DFT results

According to HSE06, D022 ZrAl3 [I4/mmm] has a volume of the unit cell (Z = 2) of 139.6 Å³.
According to OFR2, Sr₂SSe [P4/mmm] has a conventional cell volume of 113.5 Å³ and a number of formula units Z of 1.
According to r2SCAN, SrNi5In [R-3m] has a cell volume V (hexagonal axes) of 625.0 Å³, a number of formula units Z of 6 and a volume per atom of 14.88 Å³.
According to r2SCAN, Sr4ON2 [P-1] has a unit cell volume of 451.1 Å³ and a number of atoms in the cell of 21.
According to PET-OMat-S+D3(BJ) (machine-learned potential), Pb₂KCsAs₂ [P3m1] has a cell volume V of 209.1 Å³ and a number of formula units Z of 1.
At the PBEsol level, RhPtCoFe [Pmmm] shows a cell volume V of 51.38 Å³, a number of formula units Z of 1 and a volume per atom of 12.84 Å³.
According to PET-OMAD-S (machine-learned potential), MgZn3Hg2S2Se4 [Cm] has a unit-cell volume of 570.3 Å³ and a number of atoms in the cell of 24.
According to PET-MAD-S 1.6 (machine-learned potential), Cu₂S [Pn3̄m] has a unit cell volume of 119.3 Å³ and a number of atoms in the cell of 6.